Calculations on AuPdNb6 [Pm-3] with r²SCAN yield an imaginary dielectric function ε2 (interband only) at 0.5 eV of 131, an imaginary dielectric function ε2 (interband only) at 0.75 eV of 98, an imaginary dielectric function ε2 (interband only) at 1 eV of 67, an imaginary dielectric function ε2 (interband only) at 1.25 eV of 51, an imaginary dielectric function ε2 (interband only) at 1.5 eV of 46 and an imaginary dielectric function ε2 (interband only) at 2 eV of 33.